First-principles data

| Formula | Space group | System | Method | Remark | Result | expt. |
|---|---|---|---|---|---|---|
| InUBr5 | C2/c | - | HSE06 hybrid DFT | - | calculated least direct gap 2.63 eV | - |
| NaLiThBr6 | P-31c | - | r²SCAN+rVV10 shifted to the HSE06 gap | - | refractive index at 589 nm (across c) 1.87; refractive index at 589 nm (along c) 1.85 | - |
| Sc2CF2 | R-3m | - | GLLB-SC | doubtful | hole mass (harmonic mean over directions) 1.228 m_e | - |
| BaCu2O2 | I4_1/amd | Ba-site vacancy, growth conditions most conducive to defect formation | r²SCAN with HSE06 band edges | further charges may be stable | formation energy with Fermi level in mid gap -0.04 eV | - |
| Ba6Er2Ga4O15 | P2/c | - | r²SCAN shifted to the HSE06 gap | 4f levels left out | onset of direct absorption at 1 per μm 5.29 eV; calculated onset above band gap 0.05 eV; onset of direct absorption at 10 per μm 6.34 eV; direct absorption at 589 nm 0.00 per μm; efficiency of an ideal solar cell 0.5 μm thick by direct absorption 0.0 % | - |
| TlSr2MoReTcO12 | P2/c | - | HSE06 hybrid DFT | - | calculated least direct gap 1.81 eV | - |
| MgBi2O6 | P4_2/mnm | Fe substitutional on Bi, substitution level 1/8 | r2SCAN meta-GGA | - | substitution energy 0.3 eV | - |
| Sc2HfAuN | P4/mmm | - | r2SCAN meta-GGA | - | field gradient Vzz (Sc) -6.24 ×10²¹ V/m²; field gradient's asymmetry (Sc) 0.34; quadrupole coupling size (Sc) 33.2 MHz; highest NQR line (Sc) 7.04 MHz; field gradient's asymmetry (Hf) 0.00 | - |
| BiCu2Se3 | Cc | - | r²SCAN+rVV10 | - | states at Fermi level with spin-orbit coupling 0.61 per eV per atom | - |
| Mo3CrGa2C2 | P3m1 | - | r2SCAN meta-GGA | - | log moment slope with log volume 1.50; hydrostatic bulk modulus 187 GPa | - |
| HfSi2O6 | C222 | under 5 GPa | SCAN | - | mean electron effective mass 0.55 electron masses | - |
| K4Tb3YS8 | R-3m | - | r²SCAN+rVV10 | - | energy above hull 0.0 meV/atom; density 3.96 g/cm³ | - |
| RaMo2TeO9 | P2_1 | - | r2SCAN meta-GGA | - | volume 15 Å³ per atom | - |
| ordered Cd0.5Zn0.5Te | P3m1 | interstitial H | DD-RSH-CAM | - | transition level above valence band (+1/-1) 1.23 eV; transition level below conduction band (+1/-1) 0.91 eV | - |
| Mg2ZrNi9 | R-3m | - | r²SCAN with spin–orbit coupling | - | magnetic anisotropy constant -0.34 MJ/m³; magnetic anisotropy energy -0.035 meV per magnetic atom; spin magnetisation 0.20 T | - |
| BaZnAsH | P3m1 | keeping the BaZnPH lattice | DFT (PBEsol) | - | calculated band gap 1.1 eV | - |
| Ta4IrCu3 | Pmmm | +2.25% uniaxial strain along [010], other dimensions held | HISS+SOC | - | calculated band gap 0.0 eV | - |
| LaAuOS | P4/nmm | - | r2SCAN meta-GGA | - | density 8.558 g/cm³; mean distance to the nearest neighbour 2.546 Å; lattice constant a 4.062 Å; lattice constant c 9.031 Å; mean distance from the Au site to its 4 nearest neighbours 2.714 Å | - |
| Ni2ZnAl | P4/mmm | - | r2SCAN meta-GGA | - | plasma frequency 6.27 eV; rms Fermi velocity 5.99 ×10⁵ m/s; resistivity times mean free path 7.68 ×10⁻¹⁶ Ω m²; lowest plasma frequency 6.26 eV; highest plasma frequency 6.28 eV; resistivity times mean free path along best axis 7.63 ×10⁻¹⁶ Ω m² | - |
| rock-salt LaN | Fm-3m | no spin | r2SCAN meta-GGA | - | density 6.80 g/cm³; cohesive energy 5.88 eV/atom | LaN (Fm-3m): cohesive energy 1205 kJ/mol (heats of formation); LaN (cubic, Fm-3m): density 6.73 g/cm³ (298 K) |
| Zn3BeO4 | Pmn2_1 | - | r2SCAN meta-GGA | - | electronic permittivity 3.83; ionic permittivity 4.78; refractive index 1.96; birefringence 0.021; reflectance below the gap 0.105; electronic polarisability 9.57 Å³ per formula unit | - |
| CoPd3Zn4 | P4/mmm | - | r2SCAN meta-GGA | - | mean Bader basin volume (Co) 12.8 Å³; mean Bader basin volume (Pd) 16.5 Å³; mean Bader basin volume (Zn) 11.5 Å³ | - |
| Hf2Ni2Pd2InAl | P-4m2 | - | r2SCAN meta-GGA | - | field gradient Vzz (Ni) -0.52 ×10²¹ V/m²; field gradient's asymmetry (Ni) 0.00; quadrupole coupling size (Ni) 2.02 MHz; highest NQR line (Ni) 1.01 MHz; field gradient Vzz (Pd) 1.39 ×10²¹ V/m²; field gradient's asymmetry (Pd) 0.14 | - |
| Ti3Cr2N4 | C2/m | under 4 GPa | DFT (PBEsol) | - | elastic Debye temperature 843.4 K | - |